DFT-HSE06 run on Rh₂Si [No. 62] finished: volume of the conventional unit cell (Z = 4) = 155.3 Å³, volume per atom = 12.94 Å³
SevenNet-l3i5 (machine-learned potential) run on YCuO₃ [No. 167] finished: volume of the conventional unit cell (hexagonal axes, Z = 6) = 328.9 Å³
DFT-PBEsol run on ScInSnSiO7 [P1] finished: volume of the conventional unit cell = 144.4 Å³, number of atoms in the cell = 11
DFT-r2SCAN run on Ir₄Ga₃Al [No. 123] finished: volume of the conventional unit cell = 109.9 Å³, number of formula units Z = 1
DFT-r2SCAN run on Hf₃Pd₂Zn [No. 99] finished: volume of the conventional unit cell (6 atoms) = 107.8 Å³
DFT-PBE run on Mn₇Co [No. 47] finished: volume of the conventional unit cell (Z = 1) = 90.42 Å³, volume per atom = 11.30 Å³
r2SCANh run on BaTaNbO₆ [No. 2] finished: volume of the conventional unit cell (18 atoms) = 280.3 Å³
PBE0 run on Fr₂PIBr₄ [No. 107] finished: volume of the conventional unit cell = 699.1 Å³, number of formula units Z = 2, volume per atom = 43.69 Å³